Calculations on silver tantalate (R3̄c, No. 167) with MACE-MPA-0 (machine-learned potential) yield a formation energy of -2.15 eV/atom. With r²SCAN, we obtain for Cu2Ag7 (C2/m) a reflectance (450 nm) of 67 %, a reflectance (550 nm) of 85 %, a reflectance (633 nm) of 94 % and a reflectance (650 nm) of 95 %. Calculations on thionyl chloride (P2₁/m, No. 11) with PBEsol+D3 (remark: doubtful: it relaxed to a cell whose proportions differ from the given one's by over 8%) yield a computed band gap of 2.86 eV. With GGA-PBEsol, we obtain for ZnAl₂SnP₄ (I4̄2m, No. 121) (fixed ZnAl₂SnAs₄ cell) (remark: without LO-TO splitting) a highest zone-center phonon of 366 cm-1. With r²SCAN, we obtain for Mg₂CuAu₃ (Cmmm, No. 65) a colour CIELAB (L*) of 91, a colour CIELAB (a*) of -2, a colour CIELAB (b*) of 4 and a colour CIELAB (C*) of 4. Calculations on ordered Mg₀.₅Zn₀.₅Au (Fm3̄m, No. 225) with r²SCAN yield a permittivity at 633 nm (ε1) of -15 and a permittivity at 633 nm (ε2) of 22. With PBEsol+SOC, we obtain for MgLa2CoO6 (R-3) (+1.6% uniaxial strain along [0001], other dimensions held) a magnetic moment of 0.10 μB/atom. With r²SCAN, we obtain for Zr4Rh (Cc) a colour CIELAB (L*) of 82, a colour CIELAB (a*) of 0.00, a colour CIELAB (b*) of 5 and a colour CIELAB (C*) of 5.